Computed values

Compound & Symmetry & Case & Method & Remark & Result \\
\hline
barium indium tantalum oxide (Ba$_4$InTaO$_8$) & Cmmm, no. 65 & evaluated at temperature T = 600 K & r2SCAN & - & lattice contribution to the thermal conductivity parallel to a 2.0 W m-1 K-1; phonon thermal conductivity along b 1.5 W m-1 K-1; lattice thermal conductivity κ$_l$ in the c direction 1.8 W m-1 K-1 \\
rubidium holmium magnesium chloride (RbHoMgCl$_6$) & P$\bar{3}$1c, no. 163 & - & HSE06 & 4f levels left out & calculated energy gap 6.88 eV \\